SrLaAgZn in Pm by PET-MAD-S 1.6 (machine-learned potential) (remark: doubtful: it relaxed to a cell whose proportions differ from the given one's by over 8%) → volume of the conventional unit cell (Z = 1) 116.7 Å³, volume per atom 29.17 Å³
ScPb2SbO6 in Imm2, #44 by PET-MAD-S 1.6 (machine-learned potential) → unit cell volume 271.6 Å³, number of formula units Z 2
CaAlGeO4F in C2/c, #15 by r2SCAN → volume of the conventional unit cell (Z = 4) 364.8 Å³
CuCo3S4 in I-42m by r2SCANh → cell volume 290.1 Å³, number of atoms in the cell 16
La3SnO6 in R-3 by r2SCAN+rVV10 → volume of the conventional unit cell (hexagonal axes) 1041 Å³, number of formula units Z 6, volume per atom 17.35 Å³
Sr2SiO4 in Fddd, #70 by PBEsol → cell volume V 835.5 Å³, number of formula units Z 8, volume per atom 14.92 Å³
Ag2FeSiS4 in Fmm2, #42 by HSE06 → conventional cell volume 679.1 Å³, number of formula units Z 4
TiCl2 (titanium chloride) in R3m, #160 by PET-MAD-S 1.6+D3(BJ) (machine-learned potential) → unit cell volume (hexagonal axes, Z = 3) 170.6 Å³